Cs2SiS3 (C2/m) was studied in a fit to the RPA's screening (on r2SCAN's bands), where its screening parameter μ equals 1.19 Å⁻¹. KCuAl2Te4 (I-4) was studied in a fit to the RPA's screening (on r2SCAN's bands), where its screening parameter μ equals 1.13 Å⁻¹. Within a fit to the RPA's screening (on r2SCAN's bands), BaPbAl4O8 (Ama2) is found to have a screening parameter μ of 1.31 Å⁻¹.